Formula, Space group, Functional, Result
C₇H₅F₂NO, No. 4, r2SCAN+rVV10, E_hull 311 meV/atom; E_coh 5.10 eV/atom; calculated density 1.70 g/cm3
Bi4V2O11, Cm, r2SCAN, E_hull 39 meV/atom; E_coh 4.77 eV/atom; calculated density 7.20 g/cm3; formation energy E_f calculated with spin–orbit coupling (SOC) -1.737 eV/atom